formula	symmetry	theory	remark	result
SnTl4S3	P4/ncc	r2SCAN+rVV10	-	volume of the conventional unit cell 868.8 Å³; number of atoms in the cell 32; volume per atom 27.15 Å³
ScAlN2	P-4m2	DFT (LDA)	-	unit cell volume 47.90 Å³; number of atoms in the cell 4
LuCd4O10B3	Cm	HSE06+D3	-	conventional cell volume 415.4 Å³; number of atoms in the cell 36
TiNbN2	C2/m	rSCAN	-	unit cell volume (Z = 4) 163.8 Å³; volume per atom 10.24 Å³
In4Cu2Au	C2/m	DFT (r2SCAN)	-	unit-cell volume (Z = 2) 288.1 Å³
YPO4	I-42m	DFT (r2SCAN)	-	unit cell volume (Z = 2) 142.2 Å³; volume per atom 11.85 Å³
CsSrInBr6	P312	PET-MAD-S 1.6 (machine-learned potential)	-	cell volume (Z = 1) 388.2 Å³
MgGd2O2Se2	R-3m	DFT (r2SCAN)	-	volume of the unit cell (hexagonal axes) 394.0 Å³; number of formula units Z 3
Ba2Au4AlSi3	P-4m2	DFT (r2SCAN)	-	unit-cell volume 215.0 Å³; number of atoms in the cell 10
SnPt4Cu4La16Ba7O40	P1	r2SCAN+U	-	conventional cell volume (Z = 1) 1122 Å³; volume per atom 15.59 Å³
Pb2GaSbO6	P4/mmm	DFT (PBEsol)	-	cell volume 125.1 Å³; number of atoms in the cell 10
wurtzite AlP	P63mc	GFN1-xTB (tight binding)	-	cell volume (Z = 2) 86.02 Å³
ZrSb	P63/mmc	DFT (PBE)	-	cell volume (Z = 2) 102.2 Å³
NiSe6Br2	P-1	vdW-DF	-	volume of the unit cell (Z = 1) 258.8 Å³
Li4H16As3PC4O12	P1	r2SCAN+D3(BJ)	doubtful: the cell isn't fully relaxed	unit cell volume 407.2 Å³; number of formula units Z 1
Ni2CoMg3	Fd-3m	DFT (r2SCAN)	-	volume of the conventional unit cell (96 atoms) 1443 Å³